{"compound": "UAl₃C₃", "space_group": "P6₃/mmc, no. 194", "method": "DFT (r2SCAN)", "remark": "the magnetic order is undecided", "net spin moment [μB per atom]": 0.36}